Formula  Space group  Functional  Result
3R-WSe₂  -  rev-vdW-DF2  volume of the conventional unit cell (hexagonal axes) 185.9 Å³; number of atoms in the cell 9
magnesium mercury zinc oxide (MgHgZn₂O₄)  P3m1  HSE03  volume of the conventional unit cell 105.1 Å³; number of formula units Z 1; volume per atom 13.13 Å³
Ge4TeSe3  Pmn21  r²SCAN+rVV10  volume of the conventional unit cell 387.2 Å³; number of atoms in the cell 16
MoAu8  I4/mmm  GGA-PBEsol  volume of the conventional unit cell (18 atoms) 304.6 Å³